Simulation summary

compound, space group, system, method, result
CoMnTe, #216, -, r2SCAN meta-GGA, mean Bader basin volume (Co) 13.2 Å³; mean Bader basin volume (Mn) 12.3 Å³; mean Bader basin volume (Te) 24.4 Å³
YClBr2, C2/m, -, HSE06+BSE, binding energy of the lowest direct exciton 1.397 eV; energy of the lowest bright exciton 4.078 eV; refractive index at 589 nm with excitons 1.925
K2ThF6, P-62m, -, r2SCAN meta-GGA, rms displacement along one axis at 298 K (K) 0.128 Å; rms displacement along one axis at 298 K (Th) 0.084 Å; rms displacement along one axis at 298 K (F) 0.119 Å
Ga2Al2PAs3, #42, -1.5% biaxial strain in the (001) plane, DFT (PBEsol), lowest optical phonon at the zone centre (negative if imaginary) 83.88 cm⁻¹; mean electronic relative permittivity 10.77; long-wavelength refractive index (mean over directions) 3.282